DFT results

formula & space group & system & method & remark & result \\
\hline
monoclinic ordered BeTe0.6Se0.4 & C2 & temperature: 300, mass of: Be, mass: 63.5 & Boltzmann equation in r2SCAN, with Be's mass set to 63.5 & - & mean lattice thermal conductivity at 300 K by the Boltzmann equation in r2SCAN, with one element's mass changed 21.71 W/(m K); lattice thermal conductivity in its best direction at 300 K by the Boltzmann equation in r2SCAN, with one element's mass changed 22.79 W/(m K); lattice thermal conductivity in its worst direction at 300 K by the Boltzmann equation in r2SCAN, with one element's mass changed 20.90 W/(m K); ratio of the best direction's lattice thermal conductivity to the worst's at 300 K by the Boltzmann equation in r2SCAN, with one element's mass changed 1.09; mean lattice thermal conductivity with one isotope of each element at 300 K by the Boltzmann equation in r2SCAN, with one element's mass changed 22.63 W/(m K); mean width of the phonons, as a share of their frequency, at 300 K by the Boltzmann equation in r2SCAN, with one element's mass changed 0.42 % \\
HgGaSbTe & Pmn21 & temperature: 300, grain: 20, mass of: Hg, mass: 69.7 & Boltzmann equation in r2SCAN+rVV10, with Hg's mass set to 69.7 & without scattering by electrons & mean lattice thermal conductivity at 300 K by the Boltzmann equation in r2SCAN, with one element's mass changed 1.84 W/(m K); lattice thermal conductivity in its best direction at 300 K by the Boltzmann equation in r2SCAN, with one element's mass changed 2.55 W/(m K); lattice thermal conductivity in its worst direction at 300 K by the Boltzmann equation in r2SCAN, with one element's mass changed 1.27 W/(m K); ratio of the best direction's lattice thermal conductivity to the worst's at 300 K by the Boltzmann equation in r2SCAN, with one element's mass changed 2.00; mean lattice thermal conductivity with one isotope of each element at 300 K by the Boltzmann equation in r2SCAN, with one element's mass changed 1.85 W/(m K); lattice thermal conductivity along a at 300 K by the Boltzmann equation in r2SCAN, with one element's mass changed 2.55 W/(m K) \\
trigonal Ge2Si4As & P-3m1 & temperature: 300, mass of: As, mass: 30.0 & Boltzmann equation in r2SCAN+D4, with As's mass set to 30 & - & mean lattice thermal conductivity at 300 K by the Boltzmann equation in r2SCAN, with one element's mass changed 38.53 W/(m K); lattice thermal conductivity in its best direction at 300 K by the Boltzmann equation in r2SCAN, with one element's mass changed 55.75 W/(m K); lattice thermal conductivity in its worst direction at 300 K by the Boltzmann equation in r2SCAN, with one element's mass changed 4.09 W/(m K); ratio of the best direction's lattice thermal conductivity to the worst's at 300 K by the Boltzmann equation in r2SCAN, with one element's mass changed 13.62; mean lattice thermal conductivity with one isotope of each element at 300 K by the Boltzmann equation in r2SCAN, with one element's mass changed 44.78 W/(m K); mean width of the phonons, as a share of their frequency, at 300 K by the Boltzmann equation in r2SCAN, with one element's mass changed 0.30 % \\
CsTa3O8 & R-3c & temperature: 300, mass of: Cs, mass: 300.0 & Boltzmann equation in r2SCAN, with Cs's mass set to 300 & - & mean lattice thermal conductivity at 300 K by the Boltzmann equation in r2SCAN, with one element's mass changed 1.63 W/(m K); lattice thermal conductivity in its best direction at 300 K by the Boltzmann equation in r2SCAN, with one element's mass changed 2.47 W/(m K); lattice thermal conductivity in its worst direction at 300 K by the Boltzmann equation in r2SCAN, with one element's mass changed 1.21 W/(m K); ratio of the best direction's lattice thermal conductivity to the worst's at 300 K by the Boltzmann equation in r2SCAN, with one element's mass changed 2.04; mean lattice thermal conductivity with one isotope of each element at 300 K by the Boltzmann equation in r2SCAN, with one element's mass changed 1.63 W/(m K); mean width of the phonons, as a share of their frequency, at 300 K by the Boltzmann equation in r2SCAN, with one element's mass changed 1.34 % \\
Mg2HgZn2Se5 & C2 & temperature: 300, mass of: Hg, mass: 65.4 & Boltzmann equation in r2SCAN, with Hg's mass set to 65.4 & - & mean lattice thermal conductivity at 300 K by the Boltzmann equation in r2SCAN, with one element's mass changed 4.60 W/(m K); lattice thermal conductivity in its best direction at 300 K by the Boltzmann equation in r2SCAN, with one element's mass changed 4.93 W/(m K); lattice thermal conductivity in its worst direction at 300 K by the Boltzmann equation in r2SCAN, with one element's mass changed 4.28 W/(m K); ratio of the best direction's lattice thermal conductivity to the worst's at 300 K by the Boltzmann equation in r2SCAN, with one element's mass changed 1.15; mean lattice thermal conductivity with one isotope of each element at 300 K by the Boltzmann equation in r2SCAN, with one element's mass changed 4.68 W/(m K); mean width of the phonons, as a share of their frequency, at 300 K by the Boltzmann equation in r2SCAN, with one element's mass changed 1.39 % \\